DFT results

Hf19C11P5S4 (P3m1), compare: mixture; BEEF-vdW; formation energy in BEEF-vdW: -1.096 eV per atom; spread of the formation energy over BEEF-vdW's ensemble: 0.169 eV per atom; spread of the energy above the mixture of its competing phases: 9 meV per atom; share of the ensemble in which it lies below the mixture of its competing phases: 0.00 %